Formula	Space group	Case	Method	Result	experimental value
NiIn2	Fm-3m	-	HSE	lowest zone-center optical phonon frequency (negative if imaginary) 138.2 cm⁻¹	-
Ba2CaWO6	C2/m	+2% uniaxial strain along [001]	r²SCAN	lowest zone-center optical phonon frequency (negative if imaginary) 40.29 cm⁻¹; mean electronic dielectric constant ε∞ 4.167; orientationally averaged refractive index in the long-wavelength limit 2.041	-
Zn7Se3Te4	R3m	-	r²SCAN	lowest zone-center optical phonon frequency (negative if imaginary) 25.66 cm⁻¹	-
ZrGe2O6	Cm	-	GGA-PBEsol	lowest zone-center optical phonon frequency (negative if imaginary) 89.75 cm⁻¹; mean electronic dielectric constant ε∞ 4.577; orientationally averaged refractive index in the long-wavelength limit 2.139	-
HfZr2Ru3	P4/mmm	-1.5% uniaxial strain along [001]	MACE-MPA-0 (machine-learned potential)	lowest zone-center optical phonon frequency (negative if imaginary) 73.03 cm⁻¹	-
Sr2O5I	C2	-	r²SCAN	lowest zone-center optical phonon frequency (negative if imaginary) 109.2 cm⁻¹	-
fluorite-type PtAl2	Fm-3m	-	vdW-DF-cx	lowest zone-center optical phonon frequency (negative if imaginary) 238.1 cm⁻¹	-
beta-Ga2O3	C2/m	-1.2% biaxial strain in the (100) plane	GGA-PBEsol	lowest zone-center optical phonon frequency (negative if imaginary) 104.1 cm⁻¹; mean electronic dielectric constant ε∞ 4.145; orientationally averaged refractive index in the long-wavelength limit 2.036	unstrained Ga2O3 (β, C2/m): electronic permittivity 3.6, refractive index 1.95 (at 800 nm, approximate, anisotropy very small)